DFT results

1. NbTa$_2$Ti [F$\bar{4}$3m]: r²SCAN cell volume 285.8 Å³, number of atoms in the cell 16
2. CHf$_2$Sn MAX phase: r²SCAN cell volume (Z = 2) 138.5 Å³
3. Al7S10 [R32]: r²SCAN cell volume (hexagonal axes, Z = 6) 2317 Å³, volume per atom 22.72 Å³
4. TiCoCu2 [Fmmm]: SevenNet-l3i5 (machine-learned potential) cell volume 197.3 Å³, number of atoms in the cell 16